According to DFT-PBEsol, hexagonal lanthanum oxide has a unit-cell volume of 79.81 Å³, a number of formula units Z of 1 and a volume per atom of 15.96 Å³.